Calculated properties

Crystal & Space group & Functional & Remark & Result \\
\hline
copper magnesium indium sulfide Cu₂MgIn₂S₅ & No. 8 & r²SCAN + spin-orbit coupling & The undoped crystal's own electrons and holes change the coefficient by 10 μV/K or more up to 10¹⁹ per cm³ at 600 K and up to 10¹⁹ at 900 K, and the second set's often at heavier doping and lower temperature too. Those values, of which some even have their sign reversed, hang on the gap, and on giving electrons and holes the same relaxation time. r2SCAN usually makes a gap too narrow & intrinsic thermopower along the most conductive direction at room temperature -159 μV/K; intrinsic thermopower along the most conductive direction at 600 K -74 μV/K; intrinsic thermopower along the most conductive direction at 900 K -57 μV/K; intrinsic S at room temperature along the principal axis with the second-largest σ -615 μV/K; intrinsic S at T = 600 K along the principal axis with the second-largest σ -341 μV/K; intrinsic S at T = 900 K along the principal axis with the second-largest σ -256 μV/K \\
BaAg2SiTe3Se & P1 & HSE06 + spin-orbit coupling & - & undoped Seebeck coefficient along the third-best conducting direction at room temperature -79 μV/K; undoped Seebeck coefficient along the third-best conducting direction at 600 K -54 μV/K; undoped Seebeck coefficient along the third-best conducting direction at 900 K -40 μV/K \\
strontium gallium phosphide Sr₃Ga₂P₄ & No. 15 & r²SCAN + spin-orbit coupling & - & Seebeck coefficient α at 900 K without doping 238 μV/K \\
Ag₂HgGeTe₂Se₂ & No. 5 & HSE06 + spin-orbit coupling & - & Seebeck coefficient α at room temperature without doping -460 μV/K; Seebeck coefficient α at 600 K without doping -265 μV/K; Seebeck coefficient α at 900 K without doping -191 μV/K \\